Simulation summary

cubic W3Co20B6 (Fm-3m) by r²SCAN => magnetic polarization J 0.84 T, spin polarization at the Fermi level -44 %
orthorhombic Ni14RhCu (Amm2) by r²SCAN => magnetic polarization J 0.73 T, spin polarization at the Fermi level -76 %
CrMn6Ge6 (P6/mmm) by r²SCAN => magnetic polarization J 0.63 T, spin polarization at the Fermi level -36 %
triclinic AgTa2F12 (P-1) by r2SCAN+rVV10 => magnetic polarization J 0.056 T
cubic Ca8N (Fm-3m) by r²SCAN => magnetic polarization J 0.033 T, spin polarization at the Fermi level -2 %
hexagonal MnCo5 (P-62m) by r²SCAN => magnetic polarization J 2.16 T, spin polarization at the Fermi level -60 %
tetragonal La5In2Sn (I4/mcm) by r²SCAN => magnetic polarization J 0.013 T, spin polarization at the Fermi level 6 %
rhombohedral Mn4Co8GaSi3 (R-3m) by r²SCAN => magnetic polarization J 1.26 T, spin polarization at the Fermi level 84 %
monoclinic Na2Ce2CrS6 (C2/m) by r²SCAN => magnetic polarization J 0.18 T, spin polarization at the Fermi level 100 %
orthorhombic Sc7Zr (Pmm2) by r²SCAN => magnetic polarization J 0.23 T, spin polarization at the Fermi level -5 %
orthorhombic Fe2Pd6Al (Fmmm) by r²SCAN => magnetic polarization J 0.71 T, spin polarization at the Fermi level -45 %
tetragonal BaSrCa2Cu (P4/mmm) by r²SCAN => magnetic polarization J 0.009 T, spin polarization at the Fermi level 1 %
monoclinic K4(O2)Br3 (C2/c) by r2SCAN+rVV10 => magnetic polarization J 0.044 T
triclinic Cr4O7 (P-1) by r2SCAN+U => magnetic polarization J 1.09 T, spin polarization at the Fermi level 100 %
V2CoNiIr2Al2 (P-4m2) by r²SCAN => magnetic polarization J 0.46 T, spin polarization at the Fermi level 32 %
tetragonal Pd3Pt12Zn (P4/mmm) by r²SCAN => magnetic polarization J 0.081 T, spin polarization at the Fermi level -15 %
tetragonal Fe4Co2GeSi (P-4m2) by r²SCAN => magnetic polarization J 1.46 T, spin polarization at the Fermi level -35 %
trigonal SrMoF6 (P312) by r2SCAN+U => magnetic polarization J 0.17 T
rhombohedral CrHfN2 (R-3m) by r²SCAN => magnetic polarization J 0.59 T, spin polarization at the Fermi level -65 %
TaMnSi (Pnma) by r²SCAN => magnetic polarization J 0.58 T, spin polarization at the Fermi level -31 %
orthorhombic PdIrVS4 (Imma) by r²SCAN => magnetic polarization J 0.16 T, spin polarization at the Fermi level 22 %
tetragonal Sr2PdAlO6 (I4/m) by r²SCAN => magnetic polarization J 0.10 T, spin polarization at the Fermi level -91 %